Ac(SO4)F (C2/m) by r²SCAN + SOC -> valence-band spin splitting 0.00 meV, valence-band spin-splitting coefficient α 0.00 eV Å, spin splitting of the conduction band 0.00 meV, spin-splitting strength α in the conduction band 0.00 eV Å
Ca₅Ge₂P₆ (No. 55) by HSE -> computed direct band gap 0.59 eV, bandgap calculated with spin–orbit coupling (SOC) 0.46 eV, computed smallest direct gap including spin–orbit coupling (SOC) 0.59 eV